{"formula": "CdI2-type SiS₂", "sg": "P3̄m1", "xc": "PBEsol+D3(BJ)", "remark": "doubtful: it includes the strain energy of another functional's geometry", "energy relative to the I-42d structure [meV/atom]": -72.11}